First-principles data

With r2SCAN meta-GGA, we obtain for tetragonal lithium indium sulfide (LiInS₂) [P4̄m2] a net moment per formula unit of 0.00 μB.

With r2SCAN meta-GGA, we obtain for tetragonal lead cadmium hafnium oxide (Pb₂Cd₄HfO₈) [I4/mmm] a net moment per formula unit of 0.00 μB.

With r2SCAN meta-GGA, we obtain for tetragonal calcium iridium aluminum silicide (CaIrAl₄Si₂) [P4/mmm] a net moment per formula unit of 0.00 μB.

Calculations on hexagonal silver rhenium iodide (Ag₂ReI₆) [P6̄2m] with r2SCAN+rVV10 yield a net moment per formula unit of 0.00 μB.

With HSE06 hybrid DFT, we obtain for monoclinic yttrium hafnium tantalum oxide (YHfTaO₆) [C2/c] a net moment per formula unit of 0.00 μB.

With r2SCAN meta-GGA, we obtain for tetragonal platinum gallium phosphide (Pt₅GaP) [P4/mmm] a net moment per formula unit of 0.00 μB.

Calculations on tetragonal Ta-Mn-Pd compound TaMn₃Pd₁₂ [P4/mmm] with r2SCAN meta-GGA (remark: the magnetic order is undecided) yield a net moment per formula unit of 14.21 μB.

Calculations on trigonal VSiCSn [P3m1] with DFT (PBE) (remark: another spin order may be lower) yield a net moment per formula unit of 3.16 μB.

Calculations on KNbTe2 [P21/m] with r2SCAN+rVV10 yield a net moment per formula unit of 0.00 μB.

With BEEF-vdW, we obtain for Ta2MnPt9 [P4/mmm] (remark: other calculations of this phase find no net moment) a net moment per formula unit of 4.97 μB.

With PBE+U, we obtain for LiPdVO4 [Imma] a net moment per formula unit of 0.00 μB.

With r2SCAN meta-GGA, we obtain for cubic Na-Ag compound Na₇Ag [Fm3̄m] a net moment per formula unit of 0.00 μB.

With r2SCAN meta-GGA, we obtain for orthorhombic Ra₂GeO₄ [Cmce] a net moment per formula unit of 0.00 μB.

With r2SCAN+rVV10, we obtain for orthorhombic lutetium cobalt carbide (LuCoC₂) [Amm2] a net moment per formula unit of 0.00 μB.

Calculations on hexagonal Gd-Os compound GdOs₂ [P6₃/mmc] with r2SCAN meta-GGA yield a net moment per formula unit of 6.65 μB.

With r2SCAN+rVV10, we obtain for LaCeSe2S [Cmcm] a net moment per formula unit of 1.0 μB.

With HSE06 hybrid DFT, we obtain for monoclinic Ag₃B₅O₉ [C2] a net moment per formula unit of 0.00 μB.

With r2SCANh, we obtain for rhombohedral Na₃Lu₄YAg₂O₁₀ [R3̄m] a net moment per formula unit of 0.00 μB.

With revTPSS, we obtain for monoclinic Ni-Cu compound NiCu [C2/m] a net moment per formula unit of 0.25 μB.

Calculations on monoclinic Y-Pt-Ga compound Y₄Pt₃Ga [Pm] with r2SCAN meta-GGA yield a net moment per formula unit of 0.00 μB.

Calculations on tetragonal K₂Pr₂Sb₂O [I4/mmm] with r2SCAN meta-GGA (remark: 4f moments left out) yield a net moment per formula unit of 0.00 μB.

With MS-B86bl, we obtain for Co2Si [Fm-3m] (remark: doubtful) a net moment per formula unit of 0.00 μB.

With r2SCAN meta-GGA, we obtain for triclinic Cu-Ag compound Cu₂₃Ag₁₇ [P1] a net moment per formula unit of 0.00 μB.

With r2SCAN meta-GGA, we obtain for tetragonal ZnAlON [P4₂/m] a net moment per formula unit of 0.00 μB.